First-principles data

CuF3 (R-3c, rhombohedral)
functional: r²SCAN
net moment: 0.00 μB per atom

KAu2 (Fd-3m, cubic)
functional: r²SCAN
net moment: 0.00 μB per atom

NaMgN (P6_3/mmc, hexagonal)
functional: r²SCAN
net moment: 0.00 μB per atom

ScFeGe (P-62m, hexagonal)
functional: r²SCAN
net moment: 0.00 μB per atom

PtBr2 (C2/m)
functional: rev-vdW-DF2
net moment: 0.00 μB per atom

Hf4ZrTe2S8 (P3m1, trigonal)
functional: r²SCAN
net moment: 0.00 μB per atom

Li3FeN2 (P2_1/m, monoclinic)
functional: r²SCAN
net moment: 0.00 μB per atom

La4O4Se3 (C2/m, monoclinic)
functional: r2SCAN+rVV10
net moment: 0.00 μB per atom

Hf2TaNiH4 (P4/mmm, tetragonal)
functional: r²SCAN
net moment: 0.00 μB per atom

SrNiSb (Pnma)
functional: r²SCAN
net moment: 0.00 μB per atom

Na3NiO3 (Cc, monoclinic)
functional: r²SCAN
net moment: 0.00 μB per atom

Sc5Ge3 (P6_3/mcm, hexagonal)
functional: r²SCAN
net moment: 0.00 μB per atom

K3SbSe4 (R3c)
functional: PBE
net moment: 0.00 μB per atom

ThZnSnO (P4/nmm)
functional: r²SCAN
net moment: 0.00 μB per atom

CoPd (P-6m2, hexagonal), (11-20) surface plane, 9.3-Å-thick slab
functional: PBEsol
net moment: 1.11 μB per atom

BeSO4 (P3_121, trigonal)
functional: PBE
net moment: 0.00 μB per atom

Li2HgI4 (Pm)
functional: r²SCAN
net moment: 0.00 μB per atom

Co2SiSe4 (I-4)
functional: r2SCAN+rVV10
net moment: 0.00 μB per atom

ZrTe5 (Cmcm, orthorhombic)
functional: r2SCAN+rVV10
net moment: 0.00 μB per atom

Rb3LiSb4O12 (R3, rhombohedral)
functional: r²SCAN
net moment: 0.00 μB per atom

K2LiCuF6 (Fm-3m, cubic)
functional: r²SCAN
net moment: 0.00 μB per atom

HfNiGe (F-43m, cubic), constrained to the HfNiSn lattice
functional: vdW-DF-cx
net moment: 0.00 μB per atom

NiS (P42/m)
functional: PBE
net moment: 0.00 μB per atom

Sc4GaTe2 (I4/mcm)
functional: PBE
net moment: 0.33 μB per atom